Au2IrTi2 in Cmmm by r2SCAN meta-GGA (remark: elastically unstable) -> elastic tensor component C44 -25.4 GPa, elastic tensor component C55 42.2 GPa, elastic tensor component C66 63.8 GPa
LaAlGeO5 in C2/c by r2SCAN meta-GGA (remark: elastically unstable) -> elastic tensor component C44 -7.7 GPa, elastic tensor component C55 66.7 GPa, elastic tensor component C66 53.0 GPa, elastic tensor component C15 29.5 GPa, elastic tensor component C25 0.4 GPa, elastic tensor component C35 1.9 GPa
MnCuZnGa in Pmmm by r2SCAN meta-GGA -> elastic tensor component C44 77.5 GPa, elastic tensor component C55 76.3 GPa, elastic tensor component C66 78.1 GPa
nordenskiöldine (CaSnB2O6) by r2SCAN meta-GGA -> elastic tensor component C15 12.3 GPa
C14H10BrNO2 in Cc by r2SCAN+rVV10 -> elastic tensor component C44 6.5 GPa, elastic tensor component C55 5.5 GPa, elastic tensor component C66 10.8 GPa, elastic tensor component C15 2.6 GPa, elastic tensor component C25 0.7 GPa, elastic tensor component C35 -1.2 GPa
Zn4YCa3 in P4/mmm by r2SCAN meta-GGA -> elastic tensor component C11 67.4 GPa, elastic tensor component C12 31.2 GPa, elastic tensor component C13 27.7 GPa, elastic tensor component C33 70.7 GPa, elastic tensor component C44 36.2 GPa, elastic tensor component C66 38.5 GPa
Ag4Sc2YSi4 in Immm by r2SCAN meta-GGA -> elastic tensor component C11 184 GPa, elastic tensor component C12 75.5 GPa, elastic tensor component C13 59.3 GPa, elastic tensor component C22 179 GPa, elastic tensor component C23 72.6 GPa, elastic tensor component C33 200 GPa
Lu4Zr3O12 in P1 by r2SCAN meta-GGA -> elastic tensor component C24 -8.6 GPa, elastic tensor component C25 -10.0 GPa, elastic tensor component C26 18.4 GPa, elastic tensor component C34 19.4 GPa, elastic tensor component C35 1.9 GPa, elastic tensor component C36 -15.0 GPa
Pd2BaSe4 in P2_1/m by r2SCAN+rVV10 -> elastic tensor component C46 -3.9 GPa
Ag2HgSiTe4 in I-42m by r2SCAN+rVV10 -> elastic tensor component C11 59.1 GPa, elastic tensor component C12 41.2 GPa, elastic tensor component C13 42.7 GPa, elastic tensor component C33 59.0 GPa, elastic tensor component C44 18.8 GPa, elastic tensor component C66 19.9 GPa
PdRu3Ti8 in P4/mmm by r2SCAN meta-GGA -> elastic tensor component C11 315 GPa, elastic tensor component C12 95.3 GPa, elastic tensor component C13 114 GPa, elastic tensor component C33 245 GPa, elastic tensor component C44 82.6 GPa, elastic tensor component C66 70.3 GPa
CrGaTeO6 in P4_2nm by r2SCAN+U and HSE06 -> elastic tensor component C11 288 GPa, elastic tensor component C12 185 GPa, elastic tensor component C13 144 GPa, elastic tensor component C33 473 GPa, elastic tensor component C44 122 GPa, elastic tensor component C66 211 GPa
C12H14FeN4O6 in P-1 by r2SCAN+rVV10 -> elastic tensor component C45 -9.2 GPa, elastic tensor component C46 -6.4 GPa, elastic tensor component C56 9.1 GPa
Ti2TeSe3 in C2/m by r2SCAN+rVV10 -> elastic tensor component C44 38.9 GPa, elastic tensor component C55 23.6 GPa, elastic tensor component C66 15.3 GPa, elastic tensor component C15 -7.3 GPa, elastic tensor component C25 -2.8 GPa, elastic tensor component C35 -22.7 GPa
SnBi2CaO6 in R3 by r2SCAN meta-GGA -> elastic tensor component C11 148 GPa, elastic tensor component C12 104 GPa, elastic tensor component C13 35.2 GPa, elastic tensor component C33 97.9 GPa, elastic tensor component C44 30.9 GPa, elastic tensor component C14 6.3 GPa
Sc2CF2 in R-3m by r2SCAN+rVV10 -> elastic tensor component C11 266 GPa, elastic tensor component C12 61.1 GPa, elastic tensor component C13 15.8 GPa, elastic tensor component C33 48.8 GPa, elastic tensor component C44 13.2 GPa, elastic tensor component C14 -8.7 GPa